{"compound": "Ca2Mn2Rh2AsP3", "space_group": "C2", "method": "r²SCAN", "unit cell volume [Å³]": 319.9, "number of formula units Z": 2, "volume per atom [Å³]": 15.99}